At the r2SCAN meta-GGA level, HfNbB₃ (space group Cmcm, No. 63) shows a magnitude of the Nb quadrupole coupling constant of 40.1 MHz and a highest Nb NQR frequency of 6.67 MHz.
According to r2SCAN meta-GGA, BaIrSbO₆ (space group P312, No. 149) has a magnitude of the Sb quadrupole coupling constant of 77.1 MHz, a highest Sb NQR frequency of 23.1 MHz, an electric field gradient (EFG) V_zz at oxygen nuclei of 7.86 ×10²¹ V/m², an O-site field-gradient asymmetry parameter of 0.90, a magnitude of the O quadrupole coupling constant of 4.87 MHz and a highest O NQR frequency of 1.31 MHz.
According to r2SCAN meta-GGA, BaSrAl₂Si₂ (space group P-3m1, No. 164) has a magnitude of the Sr quadrupole coupling constant of 4.12 MHz, a highest Sr NQR frequency of 0.686 MHz, an electric field gradient (EFG) V_zz at aluminum nuclei of 0.61 ×10²¹ V/m², an Al-site field-gradient asymmetry parameter of 0.00, a magnitude of the Al quadrupole coupling constant of 2.16 MHz and a highest Al NQR frequency of 0.648 MHz.
According to r2SCAN+rVV10, Tl3La2ScSe6 (space group C2/m) has a magnitude of the Sc quadrupole coupling constant of 3.95 MHz and a highest Sc NQR frequency of 0.841 MHz.
At the r2SCAN meta-GGA level, LaRh₂GaP (space group P4/nmm, No. 129) shows a magnitude of the Ga quadrupole coupling constant of 12.7 MHz, a highest Ga NQR frequency of 6.34 MHz, an electric field gradient (EFG) V_zz at phosphorus nuclei of -1.86 ×10²¹ V/m² and a P-site field-gradient asymmetry parameter of 0.00.
At the r2SCAN+U+rVV10 level, KMnSbI₆ (space group P312, No. 149) shows a magnitude of the Mn quadrupole coupling constant of 1.63 MHz, a highest Mn NQR frequency of 0.490 MHz, an electric field gradient (EFG) V_zz at antimony nuclei of -0.31 ×10²¹ V/m², a Sb-site field-gradient asymmetry parameter of 0.04, a magnitude of the Sb quadrupole coupling constant of 4.01 MHz and a highest Sb NQR frequency of 1.20 MHz.
At the r2SCAN+rVV10 level, SrCaY4S8 (space group R3m) shows a magnitude of the Ca quadrupole coupling constant of 0.339 MHz and a highest Ca NQR frequency of 0.073 MHz.
According to r2SCAN meta-GGA, CeCoH6 (space group R-3m) has a magnitude of the H quadrupole coupling constant of 0.073 MHz and a highest H NQR frequency of 0.062 MHz.
According to r2SCAN meta-GGA, KNiUS₄ (space group P2₁/m, No. 11) has a magnitude of the Ni quadrupole coupling constant of 24.7 MHz and a highest Ni NQR frequency of 12.7 MHz.
According to r2SCAN+rVV10, FrYCuS3 (space group Cmcm) has a magnitude of the Cu quadrupole coupling constant of 33.5 MHz and a highest Cu NQR frequency of 16.8 MHz.
At the r2SCAN+rVV10 level, CaBi₂O₄ (space group C2/m, No. 12) shows a magnitude of the Bi quadrupole coupling constant of 562 MHz and a highest Bi NQR frequency of 92.9 MHz.
According to r2SCAN meta-GGA, Mg₂PdIn (space group P4/mmm, No. 123) has a magnitude of the Pd quadrupole coupling constant of 49.6 MHz, a highest Pd NQR frequency of 14.9 MHz, an electric field gradient (EFG) V_zz at indium nuclei of -1.72 ×10²¹ V/m², an In-site field-gradient asymmetry parameter of 0.00, a magnitude of the In quadrupole coupling constant of 32.0 MHz and a highest In NQR frequency of 5.34 MHz.
According to r2SCAN meta-GGA, Zr₂Ni₃Si (space group R-3m, No. 166) has a magnitude of the Ni quadrupole coupling constant of 5.35 MHz, a highest Ni NQR frequency of 2.82 MHz, an electric field gradient (EFG) V_zz at silicon nuclei of 0.40 ×10²¹ V/m² and a Si-site field-gradient asymmetry parameter of 0.00.
At the r2SCAN+rVV10 level, CH10AlFN2O6P2 (space group Cmcm) shows a magnitude of the Al quadrupole coupling constant of 8.03 MHz, a highest Al NQR frequency of 2.39 MHz, an electric field gradient (EFG) V_zz at carbon nuclei of -0.049 ×10²¹ V/m², a C-site field-gradient asymmetry parameter of 0.91, an electric field gradient (EFG) V_zz at phosphorus nuclei of -2.46 ×10²¹ V/m² and a P-site field-gradient asymmetry parameter of 0.67.
According to r2SCAN meta-GGA, Nb₂AuAl (space group I4/mmm, No. 139) has a magnitude of the Al quadrupole coupling constant of 9.36 MHz and a highest Al NQR frequency of 2.81 MHz.
At the r2SCAN+rVV10 level, BaLa2Te3 (space group Immm) shows a magnitude of the La quadrupole coupling constant of 16.4 MHz and a highest La NQR frequency of 3.50 MHz.
At the r2SCAN+rVV10 level, Ba₂InAlSe₅ (space group Cmc2₁, No. 36) shows a magnitude of the Al quadrupole coupling constant of 3.62 MHz and a highest Al NQR frequency of 0.976 MHz.
At the r2SCAN+rVV10 level, BaAu₂GeTe₂S₂ (space group C2, No. 5) shows a magnitude of the Ge quadrupole coupling constant of 7.21 MHz, a highest Ge NQR frequency of 1.20 MHz, an electric field gradient (EFG) V_zz at tellurium nuclei of -45.5 ×10²¹ V/m², a Te-site field-gradient asymmetry parameter of 0.86, an electric field gradient (EFG) V_zz at sulfur nuclei of 12.0 ×10²¹ V/m² and a S-site field-gradient asymmetry parameter of 0.99.
According to r2SCAN meta-GGA, CaMg₂Ti₂O₇ (space group Imm2, No. 44) has a magnitude of the Mg quadrupole coupling constant of 8.74 MHz, a highest Mg NQR frequency of 2.37 MHz, an electric field gradient (EFG) V_zz at titanium nuclei of -3.22 ×10²¹ V/m², a Ti-site field-gradient asymmetry parameter of 0.96, a magnitude of the Ti quadrupole coupling constant of 19.2 MHz and a highest Ti NQR frequency of 3.71 MHz.
At the r2SCAN+rVV10 level, CuGaICl₃ (space group P1, No. 1) shows a magnitude of the Ga quadrupole coupling constant of 3.73 MHz, a highest Ga NQR frequency of 1.93 MHz, an electric field gradient (EFG) V_zz at iodine nuclei of 57.9 ×10²¹ V/m², an I-site field-gradient asymmetry parameter of 0.63, a magnitude of the I quadrupole coupling constant of 964 MHz and a highest I NQR frequency of 271 MHz.
According to r2SCAN meta-GGA, BaIn₂Sn₉ (space group R-3m, No. 166) has a magnitude of the In quadrupole coupling constant of 117 MHz and a highest In NQR frequency of 19.5 MHz.
At the r2SCAN meta-GGA level, Fe₂NiGaN (space group P4/mmm, No. 123) shows a magnitude of the N quadrupole coupling constant of 0.490 MHz and a highest N NQR frequency of 0.368 MHz.
At the r2SCAN meta-GGA level, Ba₂Zn₃InAl₄ (space group P-4m2, No. 115) shows a magnitude of the In quadrupole coupling constant of 191 MHz and a highest In NQR frequency of 31.9 MHz.
At the r2SCAN meta-GGA level, Na₅CuO₂S (space group P4/mmm, No. 123) shows a magnitude of the O quadrupole coupling constant of 3.20 MHz, a highest O NQR frequency of 0.960 MHz, an electric field gradient (EFG) V_zz at sulfur nuclei of 0.33 ×10²¹ V/m², a S-site field-gradient asymmetry parameter of 0.00, a magnitude of the S quadrupole coupling constant of 0.551 MHz and a highest S NQR frequency of 0.276 MHz.